Simulation summary

When the rubidium sodium silver arsenide RbNa2Ag3As2 (space group R-3m) is calculated with hybrid DFT (HSE06), the calculated band gap is 1.03 eV.